Calculated properties

Compound & Space group & Method & Result \\
\hline
Rh$_2$TbB$_2$C & #139 & r2SCAN meta-GGA & occupation n_5d per Tb atom 1.8; DOS-weighted average of E − E$_F$ over occupied Tb 5d states -3.21 eV; occupation n_4d per Rh atom 8.2; DOS-weighted average of E − E$_F$ over occupied Rh 4d states -2.68 eV; occupation n_2p per B atom 2.4; DOS-weighted average of E − E$_F$ over occupied B 2p states -4.55 eV \\
Zr$_3$NiIr$_2$InGa$_2$ & Amm2, #38 & r2SCAN meta-GGA & occupation n_4p per Ga atom 2.4; DOS-weighted average of E − E$_F$ over occupied Ga 4p states -3.03 eV \\
K$_2$LaPuSe$_4$ (potassium lanthanum plutonium selenide) & P2/m, #10 & r2SCAN+rVV10 & occupation n_5f per Pu atom 5.3; band center ε_5f − E$_{VBM}$ of occupied Pu states -0.66 eV; occupation n_4p per Se atom 4.8; band center ε_4p − E$_{VBM}$ of occupied Se states -2.24 eV \\
La$_5$Te$_5$S$_2$ & C2/m, #12 & r2SCAN+rVV10 & occupation n_5d per La atom 1.9; occupation n_4f per La atom 0.2; DOS-weighted average of E − E$_F$ over occupied La 4f states -2.88 eV; occupation n_5s per Te atom 1.7; DOS-weighted average of E − E$_F$ over occupied Te 5s states -11.74 eV; occupation n_5p per Te atom 4.5 \\
Lu2(CN2)3 & R32 & r2SCAN meta-GGA & occupation n_2p per N atom 3.9; band center ε_2p − E$_{VBM}$ of occupied N states -3.31 eV \\
Zn-In-Ga compound Zn$_2$In$_2$Ga$_3$ & C2/m, #12 & r2SCAN meta-GGA & occupation n_3d per Zn atom 9.9; DOS-weighted average of E − E$_F$ over occupied Zn 3d states -7.85 eV; occupation n_5s per In atom 1.4; DOS-weighted average of E − E$_F$ over occupied In 5s states -4.68 eV; occupation n_5p per In atom 2.0; DOS-weighted average of E − E$_F$ over occupied In 5p states -3.78 eV \\
Ba-Ag-In compound Ba$_6$AgIn$_3$ & P2$_1$/m, #11 & r2SCAN meta-GGA & occupation n_5p per In atom 3.0; DOS-weighted average of E − E$_F$ over occupied In 5p states -1.08 eV \\
Sr-Mg-Zn compound Sr$_2$MgZn$_2$ & P4/mbm, #127 & r2SCAN meta-GGA & occupation n_3d per Zn atom 10; DOS-weighted average of E − E$_F$ over occupied Zn 3d states -7.39 eV \\
CsScGeTe$_3$ & P2$_1$/m, #11 & r2SCAN+rVV10 & occupation n_4p per Ge atom 2.3; occupation n_5s per Te atom 1.8; band center ε_5s − E$_{VBM}$ of occupied Te states -10.75 eV; occupation n_5p per Te atom 4.6; band center ε_5p − E$_{VBM}$ of occupied Te states -2.18 eV \\
Sr-Au-Zn-In compound SrAu$_2$Zn$_2$In & P$\bar{3}$m1, #164 & r2SCAN meta-GGA & occupation n_5d per Au atom 9.7; DOS-weighted average of E − E$_F$ over occupied Au 5d states -4.93 eV; occupation n_3d per Zn atom 10; DOS-weighted average of E − E$_F$ over occupied Zn 3d states -7.63 eV; occupation n_5s per In atom 1.6; DOS-weighted average of E − E$_F$ over occupied In 5s states -5.68 eV \\
LiTlPaCl$_6$ (lithium thallium protactinium chloride) & P$\bar{3}$1c, #163 & r2SCAN+rVV10 & occupation n_3p per Cl atom 5.4; band center ε_3p − E$_{VBM}$ of occupied Cl states -4.10 eV \\
Cs$_2$TlMg$_2$F$_7$ (cesium thallium magnesium fluoride) & I4/mmm, #139 & r2SCAN meta-GGA & occupation n_5p per Cs atom 5.9; band center ε_5p − E$_{VBM}$ of occupied Cs states -6.42 eV; occupation n_6s per Tl atom 1.9; band center ε_6s − E$_{VBM}$ of occupied Tl states -1.85 eV; occupation n_6p per Tl atom 0.5; band center ε_6p − E$_{VBM}$ of occupied Tl states -3.42 eV \\
K3NpMo2O10 & P-1 & r2SCAN+U & occupation n_3p per K atom 6.0; band center ε_3p − E$_{VBM}$ of occupied K states -12.42 eV; occupation n_6d per Np atom 1.5; band center ε_6d − E$_{VBM}$ of occupied Np states -3.95 eV; occupation n_5f per Np atom 3.8; band center ε_5f − E$_{VBM}$ of occupied Np states -1.12 eV \\
C14H13CoNO7 & P-1 & r2SCAN+rVV10 & occupation n_2p per N atom 2.7; band center ε_2p − E$_{VBM}$ of occupied N states -6.67 eV; occupation n_1s per H atom 0.6; band center ε_1s − E$_{VBM}$ of occupied H states -7.40 eV; occupation n_3d per Co atom 7.2; band center ε_3d − E$_{VBM}$ of occupied Co states -1.86 eV \\
TlCuTiSe$_3$ (thallium copper titanium selenide) & P2$_1$/m, #11 & r2SCAN meta-GGA & occupation n_6s per Tl atom 1.9; band center ε_6s − E$_{VBM}$ of occupied Tl states -5.19 eV; occupation n_6p per Tl atom 0.9; occupation n_3d per Cu atom 9.7; band center ε_3d − E$_{VBM}$ of occupied Cu states -2.69 eV; occupation n_3d per Ti atom 2.7 \\
YBCO-124 (Ba2YCu4O8) & - & r2SCAN meta-GGA & occupation n_5p per Ba atom 5.9; DOS-weighted average of E − E$_F$ over occupied Ba 5p states -11.38 eV; occupation n_4d per Y atom 1.2; DOS-weighted average of E − E$_F$ over occupied Y 4d states -3.73 eV; occupation n_3d per Cu atom 9.2; DOS-weighted average of E − E$_F$ over occupied Cu 3d states -2.86 eV \\